DFT results

| Formula | Symmetry | Theory | Remark | Result | observed |
|---|---|---|---|---|---|
| La2WO6 | P212121 | HSE06 hybrid DFT | - | calculated minimum direct band gap 4.93 eV; density 6.96 g/cc; formation energy ΔEcp relative to the most competing phases -51 meV atom⁻¹ | - |
| NpRhAlO6 | P42nm, tetragonal | HSE06 hybrid DFT | - | calculated minimum direct band gap 2.31 eV | - |
| Bi2SmTl3Se6 | C2/m, monoclinic | HSE06 hybrid DFT | 4f levels left out | calculated minimum direct band gap 1.63 eV | - |
| CdCu2SiSe2S2 | Fmm2, orthorhombic | HSE06 hybrid DFT | - | calculated minimum direct band gap 1.90 eV; bandgap calculated with spin–orbit coupling (SOC) 1.89 eV | - |
| CaNbF6 | C2/m | r2SCAN meta-GGA | - | calculated minimum direct band gap 0.82 eV | - |
| V4NaO9 | Pc, monoclinic | r²SCAN+U | - | calculated minimum direct band gap 0.89 eV | - |
| SnNa4Se4 | P-421c, tetragonal | HSE06 hybrid DFT | - | calculated minimum direct band gap 2.46 eV; bandgap calculated with spin–orbit coupling (SOC) 2.42 eV | SnNa4Se4 (tetragonal): band gap = 2.17 eV (single crystal) |
| NbNaSeS | P63mc, hexagonal | HSE06 hybrid DFT | - | calculated minimum direct band gap 1.65 eV; bandgap calculated with spin–orbit coupling (SOC) 1.02 eV | - |
| Cs2PbCoBr6 | C2/m | HSE06 hybrid DFT | - | calculated minimum direct band gap 3.29 eV; bandgap calculated with spin–orbit coupling (SOC) 3.22 eV | - |
| TlMgPuO6 | P42nm | HSE06 hybrid DFT | - | calculated minimum direct band gap 2.32 eV | - |
| antimony oxychloride | R-3, rhombohedral | r²SCAN+rVV10 | - | calculated minimum direct band gap 3.58 eV | - |
| WIrSrKO6 | F-43m, cubic | r²SCAN+U | - | calculated minimum direct band gap 1.57 eV | - |